DFT results

1. SrCu₄Zn₈ (I4/mmm, no. 139): r2SCAN E_form -0.14 eV per atom
2. Rb₂P₂S₆ (Immm, no. 71), holes: r2SCAN + spin-orbit coupling thermopower S with 1e+18 carriers/cm³ at 600 K 692 μV/K, thermopower S with 1e+19 carriers/cm³ at 600 K 493 μV/K, thermopower S with 1e+20 carriers/cm³ at 600 K 296 μV/K, thermopower S with 1e+21 carriers/cm³ at 600 K 108 μV/K
3. MnAu3 (P63/mmc), (0001) surface, 9.4 Å film: PBEsol+DMFT (remark: not the ground state) maximum long-time d-shell magnetic moment in the paramagnetic phase 4.009 μB, largest instantaneous d-shell magnetic moment 4.073 μB
4. gallium-antimony-selenium glass (17 at.% Ga, 23 at.% Sb and 60 at.% Se): r2SCAN+rVV10 (remark: a learned potential made the glass) harmonic heat capacity at 500 K 0.281 J g⁻¹ K⁻¹, harmonic heat capacity at 600 K 0.283 J g⁻¹ K⁻¹
5. TiCoNiIr (Pmmm): r2SCAN magnetic moment per atom 0.38 Bohr magnetons per atom
6. BaCu₂Ni (R3m, no. 160), constrained to the BaIr₂Ni lattice: r2SCAN+SOC density of states within about 0.2 eV of the Fermi energy 0.572 states/eV per atom, average vF 4.828 10⁵ m/s
7. Cs3LiTi7O16 (P1): r2SCAN shifted to the HSE06 gap threshold energy for direct absorption of 1 per micrometer 4.60 eV, calculated onset energy in excess of the band gap Eg 0.04 eV, threshold energy for direct absorption of 10 per micrometer 4.95 eV, α_dir(589 nm) 0.00 per μm, ideal solar conversion efficiency of a 0.5 micron thick PV cell without phonon-assisted absorption 0.0 %
8. Ag₂ScInS₄ (I-4, no. 82): r2SCAN + spin-orbit coupling magnitude of the valence-band spin splitting 17 meV, energy separation of the spin-split conduction bands 0.00 meV